First-principles data

1. AgCuIn2S2Te2 (C2, #5): HSE06 unit cell volume (16 atoms) 438.8 Å³, volume per atom 27.42 Å³
2. Nb5Co (P2/m, #10): PBEsol unit cell volume (6 atoms) 97.38 Å³, volume per atom 16.23 Å³